Al3Sc(111) on Si-ended Ti3SiC2(0001) (312 MAX structure) by r2SCAN+rVV10 → work of separation 2.55 J/m², work of adhesion (at most twice the metal's surface energy) 2.55 J/m², contact angle 45 degrees, spacing 2.19 Å
monoclinic Fr$_{3}$PuO$_{4}$(OH)$_{2}$·3H$_{2}$O [C2/c, #15] by r2SCAN+U → other spins edge below the valence band top 0.18 eV, other spins edge above the conduction band bottom 0.09 eV
RuSb/AlGaN$_{2}$(0001) by r2SCAN with HSE06 band edges (remark: this method failed its lab check) → electron barrier 0.72 eV, hole barrier 3.47 eV
tetragonal carbon diselenide [P4$_{2}$/mnm, #136] by vdW-DF-cx → bulk modulus 4 GPa
monoclinic Pd$_{6}$Ag$_{5}$Sn [P2/m, #10], neutral Sn antisite on the Ag site (Sn$_{Ag}$) (next to 2 Ag, 8 Pd and 2 Sn), 24-atom simulation cell, with respect to the elemental phases by DFT-PBEsol → formation energy -1.26 eV
Rb2CeUO6 [Fm-3m] by r2SCAN shifted to the HSE06 gap + spin-orbit coupling → refractive index at long wavelengths 2.09, electronic permittivity 4.35, refractive index at 589 nm 2.17, Abbe number 17, onset of direct absorption at 1 per μm 3.61 eV, theoretical onset above band gap 0.46 eV
corundum aluminium oxide, Ta diffusing interstitially, charge state +2, unpaired electrons: 1 by hybrid DFT (HSE06) → migration barrier (along [0 0 1]) 2.84 eV
SrGe(PO4)2 [C2/m] by DFT (r2SCAN) → field gradient Vzz (Sr) -7.85 ×10²¹ V/m², field gradient's asymmetry (Sr) 0.22, quadrupole coupling size (Sr) 57.9 MHz, highest NQR line (Sr) 9.61 MHz, field gradient Vzz (Ge) -3.81 ×10²¹ V/m², field gradient's asymmetry (Ge) 0.32
orthorhombic Y$_{2}$Ga$_{3}$ [Cmcm, #63] by DFT (r2SCAN) → states at the Fermi level 0.42 per eV per atom
hexagonal Y$_{3}$WO$_{6}$(BO$_{3}$) [P6$_{3}$, #173] by DFT (r2SCAN) (remark: signs depend on the cell's orientation) → ions' part of the Pockels coefficient (r33) 1.43 pm/V, ions' part of the Pockels coefficient (r13) 0.24 pm/V, ions' part of the Pockels coefficient (r41) -0.14 pm/V, ions' part of the Pockels coefficient (r51) -0.02 pm/V
tetragonal Hf$_{2}$ZrRh [P4/mmm, #123] by SG4 → lowest optical phonon at the zone centre (negative if imaginary) 84.10 cm⁻¹
V2W3O14 [R-3m], (0001) surface by r2SCAN+rVV10 → surface semilocal ionisation energy 9.05 eV, surface semilocal electron affinity 7.47 eV
tetragonal ZnBeS$_{2}$ [P4$_{1}$2$_{1}$2, #92] by hybrid DFT (HSE06) → theoretical band gap 4.57 eV
monoclinic BiGaCrO$_{5}$ [C2/c, #15] by r2SCAN+U → states at the Fermi level 0.17 per eV per atom
rhombohedral BaMg$_{3}$(CO$_{3}$)$_{4}$ [R32, #155], F at the O position (F$_{O}$), 9e position (0.87, 0, 0.5), grown under conditions most conducive to this defect by r2SCAN with HSE06 band edges → formation energy with Fermi level in mid gap 2.20 eV
Pmn2$_{1}$ Cu$_{2}$MgSiS$_{4}$(010) covered by P$\bar{4}$m2 InGaSb$_{2}$(100) [zincblende (110)] by r2SCAN+rVV10 → work of separation 0.553 J/m², shortest distance across 2.59 Å, interface dipole -0.104 eV
Ag2BiIF4 [Pnma], (100) surface by DFT (r2SCAN) → surface energy 0.13 J/m²
tetragonal GaTiTaO$_{6}$ [P4$_{2}$nm, #102] by DFT (r2SCAN) → elastic constant (C11) 301 GPa, elastic constant (C12) 197 GPa, elastic constant (C13) 169 GPa, elastic constant (C33) 483 GPa, elastic constant (C44) 120 GPa, elastic constant (C66) 216 GPa
monoclinic CoRh$_{2}$Pt$_{6}$ [C2/m, #12] by DFT (r2SCAN) → field gradient Vzz (Co) 5.47 ×10²¹ V/m², field gradient's asymmetry (Co) 0.23, quadrupole coupling size (Co) 55.6 MHz, highest NQR line (Co) 11.8 MHz, field gradient Vzz (Rh) 1.94 ×10²¹ V/m², field gradient's asymmetry (Rh) 0.81
orthorhombic CdZn$_{4}$Te$_{4}$S [Imm2, #44], holes by HSE06 + spin-orbit coupling → highest power factor over relaxation time (300 K) 4.3 ×10¹⁰ W/(m K² s), highest power factor over relaxation time (600 K) 12 ×10¹⁰ W/(m K² s), highest power factor over relaxation time (900 K) 21 ×10¹⁰ W/(m K² s)
tetragonal YZnSbO [P4/nmm, #129] by DFT (r2SCAN) (remark: without LO-TO splitting) → highest zone-center phonon 462 cm⁻¹
monoclinic Zn$_{3}$TeS$_{2}$ [Cc, #9], (010) slab, ZnTeS termination above Zn by DFT (r2SCAN) → surface energy 0.37 J/m²
hexagonal CrMoS$_{4}$ [P$\bar{6}$m2, #187], at T = 600 K by r2SCAN+rVV10 → median speed (heat carriers along the worst direction) 1.8 km/s, median lifetime (heat carriers along the worst direction) 41 ps
Cs2AgCrS4 [Fddd] by r2SCAN+rVV10 → volume 29.4 Å³ per atom